Calculated properties

compound & symmetry & system & functional & median phonon mean free path for heat conduction [nm] & median v_g of heat-carrying phonons [km s⁻¹] & τ_median of heat-conducting phonons [ps] \\
\hline
AgCuAl2S4 & I-42m & at 600 K & r²SCAN & 6.4 & 2.7 & 2.2 \\